LaSc2Pd (P4/mmm); r²SCAN; 450 nm reflectance: 61 %; 550 nm reflectance: 59 %; 633 nm reflectance: 60 %; 650 nm reflectance: 60 %
BaCo2In9 (P6/mmm); r²SCAN; 450 nm reflectance: 63 %; 550 nm reflectance: 59 %; 633 nm reflectance: 61 %; 650 nm reflectance: 62 %
Rh8 Y3 Zn1 (R3m); r²SCAN; 450 nm reflectance: 60 %; 550 nm reflectance: 68 %; 633 nm reflectance: 68 %; 650 nm reflectance: 68 %
Sr4As (Pm-3m); r2SCAN+rVV10; 450 nm reflectance: 38 %; 550 nm reflectance: 35 %; 633 nm reflectance: 32 %; 650 nm reflectance: 33 %
Cu5 Sc1 Zn7 (Imm2); r²SCAN; 450 nm reflectance: 50 %; 550 nm reflectance: 66 %; 633 nm reflectance: 75 %; 650 nm reflectance: 76 %
Ag1 Mg2 Pd1 (P4/mmm); r²SCAN; 450 nm reflectance: 66 %; 550 nm reflectance: 63 %; 633 nm reflectance: 84 %; 650 nm reflectance: 87 %
SrPt2In5 (Immm); r²SCAN; 450 nm reflectance: 59 %; 550 nm reflectance: 63 %; 633 nm reflectance: 66 %; 650 nm reflectance: 66 %
Au1 Hf1 Si1 (Cmcm); r²SCAN; 450 nm reflectance: 52 %; 550 nm reflectance: 53 %; 633 nm reflectance: 54 %; 650 nm reflectance: 54 %
YbTl (Pm-3m); r²SCAN; 450 nm reflectance: 64 %; 550 nm reflectance: 60 %; 633 nm reflectance: 62 %; 650 nm reflectance: 62 %
Co1 Ir1 Ru1 (Imm2); r²SCAN; 450 nm reflectance: 73 %; 550 nm reflectance: 73 %; 633 nm reflectance: 72 %; 650 nm reflectance: 72 %
Ag2 Mg6 Zn1 (P-3m1); r²SCAN; 450 nm reflectance: 82 %; 550 nm reflectance: 84 %; 633 nm reflectance: 83 %; 650 nm reflectance: 82 %
La2RuPt3Ge4 (P-4m2); r²SCAN; 450 nm reflectance: 48 %; 550 nm reflectance: 49 %; 633 nm reflectance: 50 %; 650 nm reflectance: 51 %
B6 Ho2 Re1 (Pbam); r²SCAN; 450 nm reflectance: 41 %; 550 nm reflectance: 41 %; 633 nm reflectance: 40 %; 650 nm reflectance: 40 %
As1 B2 Mg2 Ni5 (P4/mbm); r²SCAN; 450 nm reflectance: 49 %; 550 nm reflectance: 53 %; 633 nm reflectance: 53 %; 650 nm reflectance: 52 %
LaCo4P12 (Im-3); r²SCAN; 450 nm reflectance: 51 %; 550 nm reflectance: 45 %; 633 nm reflectance: 41 %; 650 nm reflectance: 39 %
In2 Sn2 Y1 (Cmcm); r²SCAN; 450 nm reflectance: 73 %; 550 nm reflectance: 72 %; 633 nm reflectance: 73 %; 650 nm reflectance: 74 %
Bi2 La1 Rh1 (C2/c); r2SCAN+rVV10; 450 nm reflectance: 48 %; 550 nm reflectance: 49 %; 633 nm reflectance: 50 %; 650 nm reflectance: 50 %
BaRhIr2Ga4 (R-3m); r²SCAN; 450 nm reflectance: 44 %; 550 nm reflectance: 52 %; 633 nm reflectance: 48 %; 650 nm reflectance: 47 %
Ho1 Ir1 Sn1 (P-62m); r²SCAN; 450 nm reflectance: 48 %; 550 nm reflectance: 44 %; 633 nm reflectance: 41 %; 650 nm reflectance: 42 %
Bi2 Te1 Zr6 (Amm2); r²SCAN; 450 nm reflectance: 45 %; 550 nm reflectance: 56 %; 633 nm reflectance: 58 %; 650 nm reflectance: 58 %
Ga1 N1 Sc2 Ti1 (P4/mmm); r²SCAN; 450 nm reflectance: 52 %; 550 nm reflectance: 53 %; 633 nm reflectance: 48 %; 650 nm reflectance: 47 %
C3 Cr2 Sc2 (C2/m); r²SCAN; 450 nm reflectance: 43 %; 550 nm reflectance: 50 %; 633 nm reflectance: 48 %; 650 nm reflectance: 47 %
Ge2 Pt7 Y3 (Cmmm); r²SCAN; 450 nm reflectance: 50 %; 550 nm reflectance: 50 %; 633 nm reflectance: 55 %; 650 nm reflectance: 55 %
Cu1 La2 Mn1 N1 (P4/mmm); r²SCAN; 450 nm reflectance: 45 %; 550 nm reflectance: 46 %; 633 nm reflectance: 48 %; 650 nm reflectance: 48 %